Simulation summary

Compound	Symmetry	Functional	m_e* (DOS) [m0]	Electron effective density of states (Nc) at 300 K [cm⁻³]	gap to the next-higher conduction band [eV]	Hole effective mass [m0]	Hole density-of-states effective mass [m0]	Effective density of states for holes at T = 300 K [cm⁻³]
lutetium palladium oxide (Lu2Pd2O7)	Fd-3m	r2SCAN	1.8	6e+19	0.00	1.9	5.7	3.4e+20